The (311) surface of Bi<sub>3</sub>Ba [Pm-3m] was studied in r2SCAN+rVV10, where its surface energy equals 0.55 J/m².
Within HSE06, C<sub>14</sub>H<sub>10</sub>ClP [P2<sub>1</sub>] is found to have a computed band gap of 4.30 eV.
Within r2SCAN+rVV10, MnPt(001) on top of AgCuS(010) (remark: this method failed a lab check: work of separation) is found to have an interfacial work of separation of 2.24 J/m².
The (411) surface of Pd<sub>4</sub>Sr<sub>3</sub>Sb<sub>4</sub> [Immm] was studied in r2SCAN, where its work function φ equals 3.47 eV.
ScYAsTe [R3m] was studied in r2SCAN+rVV10, where its free-carrier plasma energy without interband screening equals 2.94 eV, its smallest eigenvalue of the unscreened plasma frequency tensor equals 1.46 eV, its lowest plasmon energy ħω_pl equals 0.88 eV, its interband threshold energy E<sub>ib</sub> equals 0.95 eV, its photon-energy span of the clear window above the plasmon equals 0.07 eV and its absorptance averaged over the solar spectrum in the opaque limit equals 62 %.
A neutral Cu-site vacancy (V<sub>Cu</sub>) in Zn<sub>2</sub>CuIrBa<sub>4</sub> [P-6m2] (32-atom simulation cell, with respect to the elemental phases) was studied in PBEsol, where its formation enthalpy equals 0.57 eV.
SnHf<sub>3</sub>Sr<sub>4</sub>O<sub>12</sub> [P-1] was studied in r2SCAN, where its elastic tensor component C<sub>24</sub> equals 1.7 GPa, its elastic tensor component C<sub>25</sub> equals -0.1 GPa, its elastic tensor component C<sub>26</sub> equals 0.3 GPa, its elastic tensor component C<sub>34</sub> equals 2.0 GPa, its elastic tensor component C<sub>35</sub> equals 0.0 GPa and its elastic tensor component C<sub>36</sub> equals -1.1 GPa.
Within r2SCAN, at 300 K with vibrations, orthorhombic Ca2Si [Pnma] is found to have a r2SCAN volume at 300 K including vibrational effects of 27.95 Å3/atom.
Pt<sub>2</sub>RhLa [R-3m] was studied in r2SCAN, where its free-carrier plasma energy without interband screening equals 2.92 eV, its smallest eigenvalue of the unscreened plasma frequency tensor equals 2.71 eV, its lowest plasmon energy ħω_pl equals 10.76 eV, its LSPR quality factor −ε′/ε″ (λ = 633 nm) equals 0.18, its absorptance averaged over the solar spectrum in the opaque limit equals 37 % and its luminous transmittance T<sub>lum</sub> for a 10 nm thin film equals 18 %.
Within r2SCAN, NpMnLiS<sub>4</sub> [C2/c] is found to have an unsigned on-site spin magnetic moment (Mn, w/ SOC) of 3.77 Bohr magnetons, an unsigned on-site spin magnetic moment (Np, w/ SOC) of 2.78 Bohr magnetons and a total spin magnetic moment with spin-orbit coupling of 6.87 μB per formula unit.
YAsS [I4/mmm] was studied in r2SCAN, where its elastic tensor component C<sub>11</sub> equals 187 GPa, its elastic tensor component C<sub>12</sub> equals 65.8 GPa, its elastic tensor component C<sub>13</sub> equals 39.7 GPa, its elastic tensor component C<sub>33</sub> equals 171 GPa, its elastic tensor component C<sub>44</sub> equals 45.1 GPa and its elastic tensor component C<sub>66</sub> equals 90.0 GPa.
Within r2SCAN, the (10-10) surface of AlNiHf<sub>6</sub>Sb [P-62c] (spin polarization neglected) is found to have a surface energy of 1.91 J/m².
Sn2PtS4Se2 [P3m1] was studied in r2SCAN+D3(BJ), where its cell volume per atom equals 22.5 Å3/atom.
WTi [Pmmn] was studied in r2SCAN, where its electronic DOS at the Fermi energy equals 0.98 per eV per atom.
amorphous Sb34As22Se44 was studied in r2SCAN+rVV10 (remark: a learned potential made the glass), where its material density equals 5.158 g/cm³, its Young modulus equals 20.595 GPa, its average coordination number equals 2.653, its average bond length equals 2.618 angstrom and its formation energy equals -0.078 eV/atom.
Within r2SCAN, LaOF [F-43m] is found to have a nearest-neighbour La–F distance of 2.49 angstrom and a nearest-neighbour La–O distance of 2.49 angstrom.
In(101)/Si<sub>3</sub>N<sub>4</sub>(10−10) (β-silicon nitride structure) was studied in r2SCAN+rVV10 (remark: this method failed its lab check), where its interfacial work of separation equals 1.36 J/m², its work of adhesion W<sub>ad</sub> (at most 2γ_metal) equals 1.03 J/m² and its contact angle (CA) equals 0 deg.
Within HSE06, a sheet of Si2Se [Cmcm] (3 layers) is found to have a computed band gap of 0.60 eV.
Within r2SCAN, ScFeSr<sub>2</sub>AsO<sub>3</sub> [P4/nmm] is found to have an electron effective mass m<sub>n</sub>* (density of states) of 2.1 mₑ, a conduction-band effective DOS at 300 K of 7.4e+19 cm^-3, an E(next same-spin CB) − E(lowest CB) of 0.08 eV, an effective mass (holes) of 1.0 mₑ, a hole DOS mass m<sub>dh</sub> of 1.4 mₑ and an effective density of states at the valence band edge at 300 K of 4.4e+19 cm^-3.
Ta<sub>7</sub>Zr [P4/mmm] was studied in EAM (force field), where its lowest optical phonon frequency at Γ (imaginary shown as negative) equals 83.04 1/cm.
CuYBaS<sub>3</sub> [Cmcm] was studied in r2SCAN, where its energy separation ΔE to the next valence band equals 0.04 eV.
Within r2SCAN and r2SCAN+rVV10, K<sub>3</sub>WOS<sub>4</sub>H [Pmn2<sub>1</sub>] (remark: signs depend on the cell's orientation) is found to have an electronic EO coefficient r<sub>13</sub>^el of -0.93 pm/V, an electronic EO coefficient r<sub>51</sub>^el of -1.05 pm/V, an electronic EO coefficient r<sub>42</sub>^el of 0.23 pm/V, an electronic EO coefficient r<sub>23</sub>^el of 0.21 pm/V and an electronic EO coefficient r<sub>33</sub>^el of -0.33 pm/V.
Sc<sub>4</sub>Ca<sub>3</sub>O<sub>8</sub> [Cmcm] was studied in r2SCAN, for the best-conducting or the mean polarisation, where its ħω_p of the lowest plasmon (most conductive polarisation or polarisation average) equals 2.04 eV.
GdGeO [C2/m] was studied in PBEsol, where its cell volume per atom equals 17.9 Å3/atom.